Computed values

| Crystal | Space group | Case | Functional | Remark | Result | measured |
|---|---|---|---|---|---|---|
| Mg<sub>3</sub>HfNi<sub>8</sub>Ga<sub>4</sub> | Pm-3m | - | r2SCAN, harmonic, at constant volume | - | r2SCAN harmonic phonon heat capacity at 298 K 371 J/(mol K) | - |
| Sc4Pd2InGa | R-3m | - | r2SCAN | - | hull distance 57 meV/atom; E<sub>coh</sub> 4.42 eV/atom; DOS at E<sub>F</sub> 0.63 per eV per atom; bare electronic specific heat coefficient γ 11.92 mJ/(mol K²); density 6.22 g/cm³ | - |
| BiSe<sub>2</sub> | C2/m | - | r2SCAN+rVV10 | - | vibrational contribution to the entropy at 50 K 26.7 J/(mol K); vibrational contribution to the entropy at 100 K 60.9 J/(mol K); vibrational contribution to the entropy at 200 K 106.2 J/(mol K); vibrational contribution to the entropy at 298 K 135.0 J/(mol K); vibrational contribution to the entropy at 600 K 186.3 J/(mol K); vibrational contribution to the entropy at 1000 K 224.4 J/(mol K) | - |
| Sr3Ni4Zn2 | C2/m | - | r2SCAN | - | hull distance 33 meV/atom; E<sub>coh</sub> 3.11 eV/atom; DOS at E<sub>F</sub> 0.51 per eV per atom; bare electronic specific heat coefficient γ 10.80 mJ/(mol K²); density 5.65 g/cm³ | - |
| CrB-type MnB | - | - | r2SCAN | - | vibrational contribution to the entropy at 50 K 0.4 J/(mol K); vibrational contribution to the entropy at 100 K 3.6 J/(mol K); vibrational contribution to the entropy at 200 K 15.4 J/(mol K); vibrational contribution to the entropy at 298 K 27.6 J/(mol K); vibrational contribution to the entropy at 600 K 56.2 J/(mol K); vibrational contribution to the entropy at 1000 K 80.0 J/(mol K) | MnB (orthorhombic, Pnma): standard entropy 32.4 J/(mol K) (298.15 K) |
| FeNi | Cm | - | r2SCAN | - | hull distance 76 meV/atom; E<sub>coh</sub> 4.69 eV/atom; DOS at E<sub>F</sub> 0.73 per eV per atom; bare electronic specific heat coefficient γ 3.46 mJ/(mol K²); density 8.44 g/cm³ | FeNi (tetrataenite, P4/mmm): density 8.28 g/cm³ |
| B20 MnSi | - | double counting: fixed, bands: pbesol, kelvin: 600 | PBEsol+DMFT at 600 K with a fixed double counting, paramagnetic | - | DMFT gap in the paramagnetic phase 0.0 eV; effective mass enhancement from dynamical mean-field theory 1.80; Sommerfeld coefficient γ per formula unit from DMFT 10.9 mJ/(mol K²); largest long-lived local moment along one axis in paramagnetic DMFT 0.70 Bohr magnetons; largest equal-time local moment along one axis in DMFT 1.95 Bohr magnetons | MnSi (B20, P213): Sommerfeld coefficient 36.8 mJ/(mol K²) (polycrystal, magnetically ordered state, zero field, relaxation calorimetry); MnSi (P213): band gap 0 eV (a metal, no gap) |
| W2CoNi | C2/m | (010) surface, 4.2 Å film | PBEsol+DMFT | - | electronic specific-heat coefficient γ 21.508 mJ/(mol K²) | - |
| a-GeTeSe (atomic ratio Ge:Te:Se = 34:24:42) | - | - | r2SCAN+rVV10 | a learned potential made the glass | vibrational entropy at room temperature 5.08 k_B per atom; ZPE 25.6 meV/atom | - |
| NiAlP | - | (110) film, about 12 Å thick (on the ordered crystal's own axes), with In for the outermost Al | PBEsol+DMFT | - | electronic specific-heat coefficient γ 2.487 mJ/(mol K²) | - |
| La3Ni2In4 | C2/m | - | r2SCAN | - | hull distance 62 meV/atom; E<sub>coh</sub> 3.93 eV/atom; DOS at E<sub>F</sub> 0.43 per eV per atom; bare electronic specific heat coefficient γ 9.00 mJ/(mol K²); density 7.28 g/cm³ | - |
| a-Al<sub>21.6</sub>Si<sub>13.6</sub>Mg<sub>2.6</sub>O<sub>62.2</sub> | - | - | r2SCAN+rVV10 | a learned potential made the glass | vibrational entropy at room temperature 1.66 k_B per atom; ZPE 95.4 meV/atom | - |